Computed values

PET-OMAD-S (machine-learned potential) run on InSb finished: unit cell volume (Z = 4) = 276.7 Å³